Computed values

With DFT (r2SCAN), we obtain for hexagonal NW (P$\bar{6}$m2, hexagonal) a N(E$_{F}$) including spin-orbit coupling of 0.51 per eV per atom and a cohesion energy calculated with SO coupling of 6.32 eV per atom. With DFT (r2SCAN), we obtain for Fe$_{4}$MnV$_{5}$ (P4/mmm, tetragonal) (remark: doubtful) a polycrystalline longitudinal elastic wave velocity v$_{l}$ of 5.982 km s⁻¹, an aggregate shear-wave velocity V$_{S}$ of 3.821 km s⁻¹ and a Debye temperature (elastic) of 532.0 K. Calculations on CdCeCu (P$\bar{6}$2m, hexagonal) with hybrid DFT (HSE06) (remark: doubtful) yield a total magnetic moment per atom of 0.40 Bohr magnetons per atom. With PET-OMat-S (machine-learned potential), we obtain for NiPtZn$_{10}$ (Imm2, orthorhombic) a V/N of 14.1 Å^3/atom.